With HSE06, we obtain for BaOsGeO6 (P312) a unit-cell volume of 130.1 Å³ and a number of formula units Z of 1.